DFT results

## Al₇Au₂Ba₃ [R-3m, #166]
r2SCAN results
real part of the dielectric constant at a wavelength of 633 nm: -6.1
imaginary permittivity ε″ at 633 nm: 19

## HfNI [R-3m], electrons
r2SCAN+SOC results
remark: The undoped crystal's own electrons and holes change the coefficient by 10 μV/K or more up to 10¹⁹ per cm³ at 900 K, and the second set's often at heavier doping and lower temperature too. Those values hang on the gap, and on giving electrons and holes the same relaxation time. r2SCAN usually makes a gap too narrow. HSE06 gives these bands a gap of 1.32 eV
(S²σ/τ)_max at T = 300 K: 12 ×10¹⁰ W/(m K² s)
(S²σ/τ)_max at T = 600 K: 24 ×10¹⁰ W/(m K² s)
(S²σ/τ)_max at T = 900 K: 36 ×10¹⁰ W/(m K² s)

## SnZrO₃ [R-3, #148]
r2SCAN+rVV10 results
mean atomic volume: 17.2 Å3/atom

## Ir₂Mg₂P [P4/mbm, #127]
r2SCAN results
mean Bader effective charge QB of Mg: 1.61 e
mean Bader effective charge QB of Ir: -1.48 e
mean Bader effective charge QB of P: -0.25 e

## Al₂NaRbCl₈ [R-3, #148]
r2SCAN+rVV10 results
energy above the convex hull: 0.0 meV/atom
E_coh per atom: 3.71 eV atom⁻¹
ρ: 2.34 g/cm3

## TaTi₂YO₈ [I-4m2, #119]
GAM results
one-third of the trace of the high-frequency dielectric tensor: 5.166
directionally averaged long-wavelength refractive index: 2.273
birefringence (ne − no): 0.229

## Ba2Sr3In5Sn [P-6m2]
r2SCAN results
reflectivity (450 nm): 49 %
reflectivity (550 nm): 57 %
reflectivity (633 nm): 55 %
reflectivity (650 nm): 54 %

## ZnAgNiLa₂ [P2₁/m, #11]
mBEEF results
near-Fermi-level density of states (DOS, window half-width ≈ 0.2 eV): 0.773 states/eV per atom